Crystal; Space group; Case; Functional; Remark; Result
Ni3Fe2; C2/m, monoclinic; -; r²SCAN; -; "elastic shear modulus 74.2 GPa; Young modulus 198 GPa; Poisson ratio 0.33; ρ 8.62 g/cm3; bulk modulus 199 GPa; universal anisotropy index A^U 2.0"
silicon substituted for aluminum or gallium at the interface between Al0.25Ga0.75As and the GaAs(001) substrate; -; 1.56×10¹⁴ per cm²; r²SCAN; -; "E(Ga site, bulk Al0.25Ga0.75As) − E(main interface site) 0.00 eV; E(Al site, bulk Al0.25Ga0.75As) − E(main interface site) 0.01 eV"
Sn2Cs2O3; Pnma, orthorhombic; -; r²SCAN+rVV10; -; "stiffness coefficient c11 17.4 GPa; stiffness coefficient c12 3.9 GPa; stiffness coefficient c13 7.3 GPa; stiffness coefficient c22 78.9 GPa; stiffness coefficient c23 15.6 GPa; stiffness coefficient c33 34.7 GPa"
Cd2BiAg3O6; C2/m, monoclinic; Vac_Cd, in equilibrium with the phases into which the crystal would decompose; r²SCAN with HSE06 band edges; -; formation energy at the VBM for charge state 0 4.51 eV
WMoCo6; P-6m2; -; r²SCAN; -; net magnetization 0.00 μB per atom
Zn2AgSr3Ba3; P31m, trigonal; neutral Sr_Ba, 27-atom cell, from the pure elements; SevenNet-l3i5 (machine-learned potential); doubtful: it relaxed to a cell whose proportions differ from the given one's by over 8%; formation energy 0.11 eV
La3PN; P2_1/m, monoclinic; -; r²SCAN+rVV10; -; "elastic shear modulus 21.1 GPa; Young modulus 53.8 GPa; Poisson ratio 0.28; ρ 5.08 g/cm3; bulk modulus 38.9 GPa; universal anisotropy index A^U 0.59"
Na2HI; P4/mmm, tetragonal; -; r²SCAN; -; "hole effective mass (harmonic mean over directions) 1.379 m_e; median energy of optical transitions 7.219 eV"
Ta2As2P; Cm, monoclinic; -; PET-OMat-S (machine-learned potential); -; "G_Hill 53.82 GPa; E_VRH 139.8 GPa; Hill-averaged Poisson ratio 0.298; longitudinal acoustic velocity (polycrystalline average) 4.370 km s⁻¹; vt (polycrystal) 2.342 km s⁻¹; Debye temperature from elastic constants 295.1 K"
ZnNi15Mn4; P4/mmm, tetragonal; -; r²SCAN; -; "worst-axis ρ0λ 13.7 ×10⁻¹⁶ Ω m²; current spin polarisation P 49 %"
C12H8B2Br2O2; P2_1/c, monoclinic; -; r²SCAN+rVV10; -; "hole effective mass along b 1.9 m_e; hole effective mass at 11 degrees from the crystallographic a direction 8.6 m_e; hole mass 11° off the ab-plane normal 25 m_e"
CuRu5Ta2B2; P4/mbm, tetragonal; -; r²SCAN; -; "bare Drude plasma energy 3.37 eV; lowest of the three principal unscreened plasma energies 2.62 eV; solar absorptance at zero transmittance 44 %; visible light transmission (VLT) through a 10 nm film 15 %; spectral width of the indefinite-permittivity range 0.00 eV; average interband contribution to Im(ε) in the 800–2500 nm range 29"
ZnCdSeTe; R3m, rhombohedral; -; Stillinger-Weber (force field); -; lowest q = 0 optical phonon frequency ν_opt (minus sign if imaginary) 69.04 cm⁻¹
BaB6O; P4/mmm, tetragonal; (112) facet; r²SCAN; -; specific surface energy 1.75 J/m^2
C8H7BrClNO; P2_1/c, monoclinic; -; r²SCAN+rVV10; -; enthalpy of formation -0.17 eV/atom
Sn3Zn2O8; C2/m, monoclinic; -; r²SCAN; -; net magnetization 0.00 μB per atom